Simulation summary

high tridymite (silica); revTPSS; cell volume 206.8 Å³; number of atoms in the cell 12; volume per atom 17.24 Å³
Mo3WTi2C6 in P-3m1, trigonal; r²SCAN; volume of the conventional unit cell 123.0 Å³; number of formula units Z 1
TiPtSi in Pnma, orthorhombic; GGA-PBE; volume of the conventional unit cell 179.9 Å³; number of atoms in the cell 12
CdHgSSe in R3m, rhombohedral; PET-OMat-S (machine-learned potential); unit-cell volume (hexagonal axes) 340.8 Å³; number of formula units Z 3
AgScP2Se6 in P-31c, trigonal; r2SCAN+rVV10; conventional cell volume 485.8 Å³; number of atoms in the cell 20; volume per atom 24.29 Å³
ScInSe2 in R-3m, rhombohedral; HSE; unit-cell volume (hexagonal axes, 12 atoms) 307.6 Å³
HfZrTiS6 in P3m1, trigonal; vdW-DF3-opt2; volume of the unit cell 188.9 Å³; number of formula units Z 1
NaAlSe2 in C2/c; GGA-PBEsol; unit cell volume 385.9 Å³; number of atoms in the cell 16
Ag2LiAsSe4 in I-4, tetragonal; HSE; cell volume V 406.9 Å³; number of atoms in the cell 16
Co3Ta2S8 in Pbam, orthorhombic; r²SCAN; volume of the unit cell (Z = 2) 489.1 Å³
IrPtO4 in Pmmm, orthorhombic; MACE-MPA-0 (machine-learned potential); volume of the conventional unit cell 134.4 Å³; number of atoms in the cell 12; volume per atom 11.20 Å³
tetragonal BaNi2P4; r²SCAN; unit-cell volume (14 atoms) 245.6 Å³; volume per atom 17.54 Å³
perovskite KZnF3 in Pm-3m; PW91; conventional cell volume (5 atoms) 69.05 Å³
La2Ni5C3 in P4/mbm, tetragonal; GGA-PBE; unit cell volume 280.4 Å³; number of atoms in the cell 20
Hf2Ir in I4/mcm, tetragonal; MACE-MPA-0 (machine-learned potential); unit-cell volume (12 atoms) 238.4 Å³
breithauptite (NiSb) in P63/mmc; optB88-vdW; volume of the conventional unit cell (4 atoms) 71.00 Å³; volume per atom 17.75 Å³
NiTh2S4 in P2_1, monoclinic; r2SCANh; unit cell volume 300.7 Å³; number of atoms in the cell 14; volume per atom 21.48 Å³
1H-CaAlSi in P-6m2, hexagonal; MACE-MPA-0 (machine-learned potential); cell volume V (Z = 1) 67.09 Å³
RuCo2NiPtAl5 in Amm2, orthorhombic; GGA-PBEsol; unit-cell volume (Z = 2) 248.3 Å³
ZrMoN2 in P-3m1; MACE-MPA-0 (machine-learned potential); unit-cell volume (4 atoms) 45.61 Å³
In2GaP2As in I4mm, tetragonal; r²SCAN; volume of the unit cell (12 atoms) 244.0 Å³
RhSn2 in I4/mcm, tetragonal; r²SCAN; cell volume 236.2 Å³; number of formula units Z 4; volume per atom 19.68 Å³
Rb2PbP4O12 in I-4, tetragonal; r²SCAN; unit cell volume 600.0 Å³; number of atoms in the cell 38; volume per atom 15.79 Å³
Ba2LaRuO6 in R-3, rhombohedral; HSE; volume of the unit cell (hexagonal axes, 30 atoms) 465.5 Å³; volume per atom 15.52 Å³
LiAgCoF6 in P4_2nm, tetragonal; r²SCAN; cell volume 213.8 Å³; number of atoms in the cell 18
GaAl2PAs2 in Cm, monoclinic; GGA-PBEsol; cell volume (Z = 2) 263.6 Å³
BaBeSiO2F4 in P2_1/m, monoclinic; r²SCAN; cell volume 1032 Å³; number of atoms in the cell 72
Mn3NiN (manganese nickel nitride) in P-4m2, tetragonal; GGA-PBEsol; unit-cell volume 52.05 Å³; number of atoms in the cell 5
Cu2ZnO3 in I-4m2; r2SCAN+U; volume of the conventional unit cell (Z = 2) 133.8 Å³; volume per atom 11.15 Å³
t-zirconia; rigid-ion Morse (force field) (remark: doubtful); volume of the conventional unit cell (6 atoms) 66.04 Å³
LaNiO2 in P4/mmm, tetragonal; MACE-MPA-0 (machine-learned potential); unit cell volume 53.37 Å³; number of atoms in the cell 4
HfNiSi3 in Cmmm, orthorhombic; LDA; cell volume V (Z = 4) 286.0 Å³; volume per atom 14.30 Å³